V4Al41 in F-43m
functional: DFT-r2SCAN
shear modulus: 50.7 GPa
Young's modulus: 129 GPa
Poisson ratio: 0.28
density: 2.95 g/cm³
hydrostatic bulk modulus: 96.3 GPa
universal anisotropy index: 0.79

monoclinic Ti3WAl intermetallic in C2/m, no. 12
functional: DFT-r2SCAN
shear modulus: 63.0 GPa
Young's modulus: 164 GPa
Poisson ratio: 0.30
density: 7.17 g/cm³
hydrostatic bulk modulus: 139 GPa
universal anisotropy index: 0.56

orthorhombic LaPd2Al5 intermetallic in Immm, no. 71
functional: DFT-r2SCAN
shear modulus: 54.5 GPa
Young's modulus: 139 GPa
Poisson ratio: 0.27
density: 5.44 g/cm³
hydrostatic bulk modulus: 101 GPa
universal anisotropy index: 0.15

tetragonal HfPt2Cu intermetallic in I4/mmm, no. 139
functional: DFT-r2SCAN
shear modulus: 83.3 GPa
Young's modulus: 221 GPa
Poisson ratio: 0.33
density: 17 g/cm³
hydrostatic bulk modulus: 216 GPa
universal anisotropy index: 0.91